BeNiO3 (P63/mmc); r2SCAN+U; compression modulus 87 GPa
nickel gallium oxide (NiGa2O4) (R3m); r2SCAN+U; compression modulus 200 GPa